Calculated properties

According to r²SCAN, Nowotny phase Nb₅Si₃N has a total magnetic moment per formula unit of 0.00 μB.